Calculated properties

sodium cuprate(III) (C2/m, monoclinic), temperature: 300
functional: Boltzmann equation in r²SCAN+U
average lattice thermal conductivity at 300 K from the Boltzmann transport equation with r2SCAN+U: 19.00 W/m·K
smallest eigenvalue of the κ_lat tensor (r2SCAN+U, T = 300 K): 5.61 W/m·K
κL,max/κL,min (r2SCAN+U, 300 K): 7.4
average frequency-normalised phonon broadening at 300 K at the r2SCAN+U level: 1.8 %
proportion of κ_lat due to intermode phonon tunnelling at 300 K (Boltzmann transport, r²SCAN+U): 1.17 %